Computed values

compound & space group & theory & result \\
\hline
Heusler LuCu$_{2}$In & - & r2SCAN meta-GGA & energy above the ground-state hull 39 meV per atom; cohesion energy 3.98 eV per atom; total DOS at the Fermi energy 0.33 per eV per atom; bare electronic specific heat coefficient γ 3.08 mJ/(mol K²); crystal density 10.12 g/cm³ \\
Fe$_{2}$CoAl & Immm & r2SCAN meta-GGA & energy above the ground-state hull 51 meV per atom; cohesion energy 4.65 eV per atom; total DOS at the Fermi energy 0.57 per eV per atom; bare electronic specific heat coefficient γ 5.36 mJ/(mol K²); crystal density 6.92 g/cm³ \\
Pd2Zn & P-3m1 & r2SCAN meta-GGA & energy above the ground-state hull 30 meV per atom; cohesion energy 3.67 eV per atom; total DOS at the Fermi energy 0.25 per eV per atom; bare electronic specific heat coefficient γ 1.80 mJ/(mol K²); crystal density 10.72 g/cm³ \\
TiPt$_{3}$ & P6$_{3}$/mmc & r2SCAN meta-GGA & energy above the ground-state hull 14 meV per atom; cohesion energy 6.34 eV per atom; total DOS at the Fermi energy 0.24 per eV per atom; bare electronic specific heat coefficient γ 2.24 mJ/(mol K²); crystal density 17.44 g/cm³; DFT+SOC formation energy -0.886 eV per atom \\